First-principles data

compound, symmetry, theory, result
monoclinic Sr5CaAg4Hg2, C2/m, HSE03, cell volume V 737.0 Å³; number of formula units Z 2
monoclinic CeTiN2, C2/m, r²SCAN, cell volume V 202.9 Å³; number of formula units Z 4; volume per atom 12.68 Å³